Calculated properties

Task: estimate the r2SCAN+rVV10 result for melt-quenched amorphous C:H (78 at.% C and 22 at.% H, ρ = 2.063 g/cm³) (remark: a learned potential made the glass).
Answer: phonon entropy at room temperature 0.625 k_B per atom and ZPE 197 meV/atom

Q: What does r2SCAN+rVV10 give for melt-quenched amorphous SiC:H (5 at.% Si, 84 at.% C and 11 at.% H, ρ = 2.723 g/cm³) (remark: a learned potential made the glass)?
A: The phonon entropy at room temperature is 0.597 k_B per atom and the ZPE is 177 meV/atom.

Task: estimate the DFT-r2SCAN result for a-TiAlC (atomic ratio Ti:Al:C = 40:35:25) (remark: a learned potential made the glass).
Answer: phonon entropy at room temperature 2.54 k_B per atom and ZPE 59.1 meV/atom

Task: estimate the r2SCAN+rVV10 result for melt-quenched amorphous SiSe (atomic ratio Si:Se = 34:66) (remark: a learned potential made the glass).
Answer: phonon entropy at room temperature 4.13 k_B per atom and ZPE 40.1 meV/atom

Task: estimate the DFT-r2SCAN result for amorphous Zr50Ti31Al19 (remark: a learned potential made the glass).
Answer: phonon entropy at room temperature 4.07 k_B per atom and ZPE 31.9 meV/atom

Task: estimate the r2SCAN+rVV10 result for amorphous Sn72Ga28 oxide (remark: a learned potential made the glass).
Answer: phonon entropy at room temperature 2.32 k_B per atom and ZPE 69.7 meV/atom

Task: estimate the r2SCAN+rVV10 result for melt-quenched amorphous SbSeS (atomic ratio Sb:Se:S = 18:53:29) (remark: a learned potential made the glass).
Answer: phonon entropy at room temperature 4.98 k_B per atom and ZPE 28.0 meV/atom

Task: estimate the r2SCAN+rVV10 result for amorphous Hf80Zr20 oxynitride with 50% N (remark: a learned potential made the glass).
Answer: phonon entropy at room temperature 2.49 k_B per atom and ZPE 67.5 meV/atom